First-principles data

HSE06 + spin-orbit coupling gives electrons in LaBiO₃ (R3c) a highest power factor normalised by the relaxation time at 300 K of 19 ×10¹⁰ W/(m K² s), a highest power factor normalised by the relaxation time at 600 K of 34 ×10¹⁰ W/(m K² s) and a highest power factor normalised by the relaxation time at 900 K of 41 ×10¹⁰ W/(m K² s).
r2SCAN meta-GGA gives Hf₆Rh₇Ga₁₆ (Fm-3m) a pressure coefficient dω/dp of the highest optical phonon of 3.2 cm-1/GPa, a Grüneisen parameter γ_i of the highest-wavenumber mode of 1.90, a lowest mode Grüneisen constant from 50 cm-1 upwards of 1.06 and a modulus of volume elasticity of 155 GPa.
PET-OMat-S (machine-learned potential) gives Ni₇Ge (Fm-3m) (+1.2% biaxial strain parallel to (001)) a lowest optical phonon frequency at Γ (imaginary shown as negative) of 108.4 cm-1.
r2SCAN with the coupling to phonons gives MAX-phase Ti₂GaN a linear specific heat coefficient at the r2SCAN level of 5.01 mJ/(mol K²).
r2SCAN meta-GGA predicts that MoFe₆As₄ (I4mm) has a cell volume per atom of 17.5 A^3/atom.
r2SCAN meta-GGA gives PbSb2O6-type CaSb2O6 (P-31m) a bulk elastic modulus of 110 GPa.
r2SCAN meta-GGA gives pyrite-type ruthenium(IV) sulfide a root-mean-square displacement of Ru along one axis at 298 K of 0.048 Å and a root-mean-square displacement of S along one axis at 298 K of 0.055 Å.
r2SCAN meta-GGA predicts that Cu₂MnHfS₄ (I-42m) has a shear modulus G of 19.0 GPa, a modulus of elasticity of 52.6 GPa, a Poisson's coefficient ν of 0.38, a ρ_calc of 5.03 g/cm³, an inverse volume compressibility of 74.6 GPa and an elastic anisotropy (universal index) of 0.58.
r2SCAN+U predicts that MnP2O7 (P63/m) has a magnetic moment per atom of 0.30 Bohr magnetons per atom.
GGA-PBEsol gives Al₄As₂PSb (I-4) a lowest optical phonon frequency at Γ (imaginary shown as negative) of 87.85 cm-1.
OFR2 predicts that YAlC (Cmcm) has a cell volume per atom of 16.1 A^3/atom.
r2SCAN meta-GGA predicts that CaY2S4 (Pnma) has a max. phonon frequency of 353 cm-1, a highest Γ-point LO phonon wavenumber of 353 cm-1, a ⟨ω_ph⟩ of 194 cm-1, a θ_D (from mean phonon frequency) of 373 K, a max. phononic bandgap width of 0 cm-1 and a ZPE of 36.1 meV/atom.